## S4SeSr5 (C2/m), missing S atom, atomic position 4i: 0.4, 0, 0.1
r2SCAN+rVV10 with HSE06 band edges results
remark: further charges may be stable
trap level E_t − E_v (2+/+): 1.48 eV
trap depth E_c − E_t (2+/+): 1.81 eV
trap level E_t − E_v (+/0): 2.76 eV
donor ionization energy (+/0): 0.53 eV

## BeMn3S4 (Cm)
SevenNet-0+D3(BJ) (machine-learned potential) results
remark: doubtful
θ_D from elastic constants: 208.1 K

## HgTe3Zn2 (Cc), substitutional F impurity at the Te site, 4a position (0.14, 0.09, 0.39), optimal growth conditions for forming this defect
r2SCAN+rVV10 with HSE06 band edges results
defect formation energy at mid-gap: 1.44 eV

## Cs2SeCl6 (Fm-3m), (110) surface, 14.5 Å film
HSE12s results
conduction band minimum below the vacuum level: 3.69 eV